First-principles data

Ti$_2$VC$_3$ (I4/mmm, no. 139) by DFT-PBEsol (remark: without LO-TO splitting) → highest Γ-point phonon frequency 701 cm⁻¹
face-centered cubic Pt by DFT-PBEsol → highest zone-center phonon frequency of the computed cell 193.4 cm⁻¹
Na3BiZnS4 (R3m) by DD-r²SCANH with spin-orbit coupling → theoretical energy band gap 1.9 eV
Ta3Sb2 (R-3m) by PET-OMAD, Reuss's bound at 300 K (on a structure that the potential relaxed and DFT didn't) → MLFF Reuss bound on the bulk modulus at T = 300 K 125 GPa